Task: estimate the r2SCAN+U result for MgZnMn2O6 (R3).
Answer: hole effective density of states (Nv) at 300 K 5.5e+20 per cm³, valence-band separation E_v1 − E_v2 within the VBM spin channel 0.09 eV and E_VBM − E_VBM(opposite spin) 0.38 eV

Task: estimate the r²SCAN result for Co3TiZn2 (#65).
Answer: elastic tensor component C11 302 GPa, elastic tensor component C12 35.5 GPa, elastic tensor component C13 104 GPa, elastic tensor component C22 300 GPa, elastic tensor component C23 105 GPa and elastic tensor component C33 232 GPa

Q: What does r²SCAN give for MgCuZn (P-4m2)?
A: The imaginary dielectric function ε_2 (interband only) at 3 eV is 12 and the imaginary dielectric function ε_2 (interband only) at 5 eV is 3.4.

Task: estimate the r2SCAN+rVV10 result for R-3m NaYS2 (10-14) on a F-43m GaAs (110) substrate, lattice match 4.
Answer: W_sep 0.530 J m⁻², shortest nearest-neighbour distance across the interface 2.48 Å and interface dipole (ID) -0.913 eV

Q: What does EV93 give for a substitutional vanadium impurity at the Ti site in O5Sr3Ti (#140) (sublattice concentration 1/4)?
A: The net spin magnetisation per cell is 1.002 μB and the largest on-site spin moment is 0.878 μB.

Task: estimate the MACE-MPA-0 (machine-learned potential) result for Mg2S4Ti (#164).
Answer: formation energy from the elements -1.27 eV per atom

Task: estimate the r2SCAN+rVV10 result for LaSbY (#139).
Answer: EFG tensor eigenvalue V_zz for Sb 0.76 ×10²¹ V/m², Sb-site field-gradient asymmetry parameter 0.00, magnitude of the Sb quadrupole coupling constant 10.0 MHz and highest-frequency Sb NQR line 3.01 MHz

Q: What does r²SCAN give for F6MgSi (#148)?
A: The min. optical phonon freq. at Γ (imag. as negative) is 108.8 cm⁻¹, the mean electronic dielectric constant ε_∞ is 1.891, the directionally averaged long-wavelength refractive index is 1.375 and the linear birefringence (e-ray index minus o-ray index) is 0.001.

Q: What does HSE06+D3 give for a sheet of CdI2-type SiS2 (P-3m1) (3 layers)?
A: The cleavage energy is 0.27 J m⁻².

Q: What does PBEsol give for MgPbSSe (#160) (at p = 4 GPa)?
A: The average volume per atom is 21.6 Å³/atom.

Q: What does r²SCAN give for O8SiSn6 (#216) ([110]–[001] shear strain: +2.25%)?
A: The mean nearest-neighbor separation is 1.933 Å, the min. O–1NN distance is 1.632 Å and the longest O bond length in the first coordination shell is 2.102 Å.

Task: estimate the PBEsol result for NaLiZnO2 (P3m1).
Answer: min. optical phonon freq. at Γ (imag. as negative) 145.8 cm⁻¹, mean κ_lat (T = 300 K) 5.279 W m⁻¹ K⁻¹, lattice thermal conductivity κ_⊥ (normal to c) at 300 K 6.078 W m⁻¹ K⁻¹, κ_L,c(300 K) 3.681 W m⁻¹ K⁻¹ and average lattice thermal conductivity of the isotopically pure crystal at 300 K 5.344 W m⁻¹ K⁻¹